DFT results

| formula | symmetry | functional | result | experiment |
|---|---|---|---|---|
| CsAcSnSe3 | P2_1/m, #11 | r2SCAN+rVV10 | band center ε_5s − E_VBM of occupied Sn states -5.89 eV; Sn 5p orbital occupancy per atom 2.0; Se 4p orbital occupancy per atom 4.7; band center ε_4p − E_VBM of occupied Se states -1.83 eV | - |
| 1T-palladium ditelluride | - | LAK | enthalpy of formation -0.23 eV per atom | formation enthalpy -75.75 kJ/mol (298.15 K, solution calorimetry) |